Calculated properties

| Crystal | Symmetry | Functional | Result |
|---|---|---|---|
| Ti2Ga | P63/mmc | OFR2 | unit cell volume (6 atoms) 94.26 Å³ |
| hafnium silicon telluride (HfSiTe) | Cmcm | GGA-PBE | unit cell volume 302.3 Å³; number of atoms in the cell 12; volume per atom 25.19 Å³ |
| TiNbN | P4/nmm | SevenNet-l3i5 (machine-learned potential) | unit cell volume (Z = 2) 77.96 Å³ |
| IrSiS | P21/c | r²SCAN | unit cell volume 191.2 Å³; number of formula units Z 4 |
| CuCo3Ni2 | Amm2 | EAM (force field) | unit cell volume (Z = 2) 134.2 Å³ |
| PdAu2Zn5 | I4/mmm | GGA-PBEsol | unit cell volume (16 atoms) 233.7 Å³ |
| Pt2Hf7N6 | P63/mmc | r²SCAN | unit cell volume 388.2 Å³; number of atoms in the cell 30 |
| Sn3C | P63mc | PET-MAD-S 1.6 (machine-learned potential) | unit cell volume 192.2 Å³; number of formula units Z 2; volume per atom 24.03 Å³ |
| CoPO3F | P63mc | r2SCAN+rVV10 | unit cell volume 133.6 Å³; number of atoms in the cell 12 |
| Al3GaN4 | Pm-3m | PET-OMAD-S (machine-learned potential) | unit cell volume 68.67 Å³; number of formula units Z 1 |
| Pd3Se4 | C2/m | r²SCAN | unit cell volume (14 atoms) 275.5 Å³ |
| BaIr2Sb2 | I4/mmm | rev-vdW-DF2 | unit cell volume 246.9 Å³; number of formula units Z 2 |
| TaCo2Al5 | P2/m | HSE | unit cell volume (Z = 1) 111.7 Å³; volume per atom 13.96 Å³ |
| Pb2BiNbO6 | P4/mmm | GGA-PBEsol | unit cell volume (10 atoms) 149.8 Å³ |
| Cs2KCu2Br6 | C2/m | r2SCAN+U+rVV10 | unit cell volume 784.7 Å³; number of atoms in the cell 22; volume per atom 35.67 Å³ |
| CsAg2TlCl4 | P2/m | r²SCAN | unit cell volume 223.7 Å³; number of atoms in the cell 8 |
| Ti4H3 | I-43d | GGA-PBEsol | unit cell volume (Z = 4) 297.4 Å³ |
| Ag2CdSiS2Se2 | Fmm2 | r²SCAN | unit cell volume (32 atoms) 766.0 Å³; volume per atom 23.94 Å³ |
| AgCd2GaS4 | I-42m | r2SCAN+rVV10 | unit cell volume (Z = 2) 369.6 Å³ |
| Ta2PtSn3 | P-3m1 | r²SCAN | unit cell volume 1682 Å³; number of atoms in the cell 72 |
| PtSn4 | Ccce | r²SCAN | unit cell volume (Z = 4) 479.9 Å³ |
| K9Co7O16 | C2 | r2SCAN+U | unit cell volume (64 atoms) 1016 Å³ |
| Cs6At2Br3 | C2/m | r2SCAN+rVV10 | unit cell volume (22 atoms) 1258 Å³; volume per atom 57.18 Å³ |
| La2Co3Ir | R-3m | HSE | unit cell volume (hexagonal axes, 18 atoms) 293.5 Å³ |